Computed values

At the MACE-MPA-0 (machine-learned potential) level, ordered LiTe$_{0.5}$S$_{1.5}$ [P2$_1$/c] shows a unit-cell volume (24 atoms) of 508.2 Å³.
According to WC, MgHg2Se3 [Cm] has a unit-cell volume (12 atoms) of 339.7 Å³.
According to r2SCAN+rVV10, Na$_4$UO$_5$ [I4/m] has a cell volume V (Z = 2) of 254.6 Å³.
At the r2SCANh level, Li$_3$CuO$_2$ [P4$_2$/mcm] shows a volume of the conventional unit cell (12 atoms) of 109.7 Å³ and a volume per atom of 9.140 Å³.
At the r2SCAN level, half-Heusler TaFeSb [F-43m] shows a volume of the conventional unit cell (12 atoms) of 207.1 Å³ and a volume per atom of 17.26 Å³.
According to PBE+D3(BJ), PbSnBi$_2$ [R3m] has a unit cell volume (hexagonal axes, 12 atoms) of 514.4 Å³ and a volume per atom of 42.87 Å³.
According to PET-OMat-S (machine-learned potential), Pt$_3$Pd$_3$Si$_2$ [Pmmm] has a unit-cell volume (8 atoms) of 117.7 Å³.
According to LDA, Ba$_3$MgO$_4$ [R$\bar{3}$c] has a unit cell volume (hexagonal axes, Z = 6) of 854.8 Å³ and a volume per atom of 17.81 Å³.
According to HSE06, SrCaHgAs2 [Cmc21] has a volume of the conventional unit cell of 534.5 Å³ and a number of atoms in the cell of 20.
According to LDA, Sr$_3$OSe$_2$ [P$\bar{3}$m1] has a cell volume V of 144.8 Å³ and a number of atoms in the cell of 6.
At the r2SCAN level, Al$_6$VCrMn$_8$ [I4/mmm] (remark: doubtful) shows a cell volume (32 atoms) of 447.3 Å³.
At the PBEsol level, CaMg$_2$CdN$_2$I$_2$ [Cmm2] shows a cell volume (Z = 2) of 388.6 Å³.
According to PET-OMat-S (machine-learned potential), Sb$_3$N$_5$ [Cmcm] has a conventional cell volume of 451.6 Å³, a number of atoms in the cell of 32 and a volume per atom of 14.11 Å³.
According to r2SCAN, Hf2GaC [R3m] has a conventional cell volume (hexagonal axes, Z = 3) of 195.1 Å³.
According to rVV10, CTe2 [Pnma] has a unit-cell volume of 402.7 Å³, a number of atoms in the cell of 12 and a volume per atom of 33.56 Å³.
According to r2SCAN, Ti$_2$Ni [Fd$\bar{3}$m] has a unit cell volume of 1420 Å³, a number of formula units Z of 32 and a volume per atom of 14.79 Å³.